First-principles data

Pd6AuHg (C2/m) / r²SCAN / net magnetisation per formula unit: 0.00 Bohr magnetons
Cs3AgMn2Br9 (P-3m1) / r2SCAN+U+rVV10 / net magnetisation per formula unit: 9.0 Bohr magnetons
TaNi (R-3m) / r²SCAN (remark: the magnetic order is undecided) / net magnetisation per formula unit: 0.3 Bohr magnetons
Pb15Tm8MgSb8O48 (P1) / r2SCANh (remark: 4f moments left out) / net magnetisation per formula unit: 0.00 Bohr magnetons
Ti2Cr2CN3 (R-3m) / DFT-LDA / net magnetisation per formula unit: 0.00 Bohr magnetons
LaGaSe2 (R-3m) / HSE / net magnetisation per formula unit: 0.00 Bohr magnetons
SrCaCo2O5 (Pmmm) / WC (remark: other calculations of this phase find no net moment) / net magnetisation per formula unit: 4.97 Bohr magnetons
Rb2AgRhF6 (Fm-3m) / r2SCAN+rVV10 / net magnetisation per formula unit: 0.00 Bohr magnetons
MgZrTc4 (P63mc) / r²SCAN / net magnetisation per formula unit: 0.00 Bohr magnetons
CrFe2Pd8 (C2/m) / r²SCAN / net magnetisation per formula unit: 4.60 Bohr magnetons
PtF2 (Pbca) / r²SCAN / net magnetisation per formula unit: 0.00 Bohr magnetons
Zr8Ga3Ge11BiTe (Amm2) / r²SCAN / net magnetisation per formula unit: 0.00 Bohr magnetons
YAlBr6 (R3) / r2SCAN+rVV10 / net magnetisation per formula unit: 0.00 Bohr magnetons
ScMo(BO3)2 (R-3) / HSE / net magnetisation per formula unit: 0.00 Bohr magnetons
Fr2MnCl6 (Fm-3m) / PBEsol+U (remark: other calculations of this phase find no net moment) / net magnetisation per formula unit: 3.00 Bohr magnetons
PrThCo4 (Pmmm) / r²SCAN (remark: 4f moments left out) / net magnetisation per formula unit: 0.00 Bohr magnetons
FeVTe3 (P21/m) / r2SCAN+rVV10 / net magnetisation per formula unit: 0.00 Bohr magnetons
Ag3Sn5P6 (I-42m) / r²SCAN / net magnetisation per formula unit: 0.00 Bohr magnetons
D022 VAl3 (I4/mmm) / HSE / net magnetisation per formula unit: 0.00 Bohr magnetons
Ti2At3Cl3 (P-62m) / r2SCAN+rVV10 / net magnetisation per formula unit: 0.00 Bohr magnetons
InAlO3 (R-3) / r²SCAN / net magnetisation per formula unit: 0.00 Bohr magnetons
Co7Al3 (C2/m) / r²SCAN / net magnetisation per formula unit: 10.59 Bohr magnetons
Li2Cu5Zn5 (Pmm2) / r²SCAN / net magnetisation per formula unit: 0.00 Bohr magnetons
CoSiO4 (I-4) / r²SCAN / net magnetisation per formula unit: 0.00 Bohr magnetons